Task: estimate the r2SCAN, for the best-conducting or the mean polarisation result for YNbCo2Ge2Si2 (space group Immm) (wavelength: 633, thickness: 10).
Answer: lowest plasmon energy for the most conductive or the average polarisation 18.73 eV

Q: What does r2SCAN give for Al2CuTi (space group P4/mmm, no. 123)?
A: The magnetization M is 0.00 μB/atom.

Task: estimate the r2SCAN result for I2NaO6Rb (space group Pc, no. 7).
Answer: enthalpy of formation -0.95 eV atom⁻¹

Task: estimate the r2SCAN result for C4CuNa3 (space group R32, no. 155).
Answer: cell volume per atom 17.2 A^3/atom